GGA-PBEsol predicts that cubic Mo2 Ni1 in Fm-3m, No. 225 has a unit cell volume of 183.8 Å³, a number of formula units Z of 4 and a volume per atom of 15.31 Å³.

mBEEF gives In3Al4P4As3 in R3m a unit cell volume (hexagonal axes) of 992.0 Å³ and a number of formula units Z of 3.

GGA-PBEsol predicts that MgAu2ZnAl in P3m1 has a unit cell volume (5 atoms) of 88.94 Å³.

GGA-PBEsol gives monoclinic Hg1 Na2 S1 Se3 Si1 in Cm, No. 8 a unit cell volume of 394.8 Å³ and a number of atoms in the cell of 16.

r²SCAN+rVV10 gives monoclinic O7 Pb3 Rb2 in C2/m, No. 12 a unit cell volume of 379.9 Å³, a number of formula units Z of 2 and a volume per atom of 15.83 Å³.

SevenNet-0 (machine-learned potential) gives InGa2AlS6 in Cm (remark: doubtful: it relaxed to a cell whose proportions differ from the given one's by over 8%) a unit cell volume of 476.1 Å³ and a number of atoms in the cell of 20.

rev-vdW-DF2 gives hexagonal Cl2 H1 Tb1 in P63/mmc, No. 194 a unit cell volume of 156.9 Å³, a number of formula units Z of 2 and a volume per atom of 19.61 Å³.

r²SCAN gives trigonal O1 Ti6 in P-31c, No. 163 a unit cell volume (Z = 2) of 213.9 Å³.

r²SCAN+rVV10 gives monoclinic Br2 I4 Rb2 Tc1 in C2/m, No. 12 a unit cell volume (18 atoms) of 661.1 Å³ and a volume per atom of 36.73 Å³.

r²SCAN+rVV10 gives hexagonal Ca2 Cu1 Sb1 Te1 in P63/mmc, No. 194 a unit cell volume (10 atoms) of 265.1 Å³ and a volume per atom of 26.51 Å³.

revTPSS predicts that zircon-type scandium phosphate has a unit cell volume (24 atoms) of 253.9 Å³.

SevenNet-0 (machine-learned potential) predicts that orthorhombic Nb2 Pd3 in Immm, No. 71 has a unit cell volume (10 atoms) of 162.3 Å³.

GGA-PBEsol predicts that orthorhombic Nb1 Ta2 W13 in Amm2, No. 38 has a unit cell volume (32 atoms) of 512.1 Å³.

HSE gives cubic C12 Zr1 in Fm-3m, No. 225 a unit cell volume (52 atoms) of 357.6 Å³.

PET-OMAD-S (machine-learned potential) predicts that B2 nickel monoaluminide has a unit cell volume of 23.47 Å³ and a number of formula units Z of 1.

r²SCAN+D4 gives orthorhombic germanium monosulfide in Pnma, No. 62 a unit cell volume of 170.1 Å³ and a number of atoms in the cell of 8.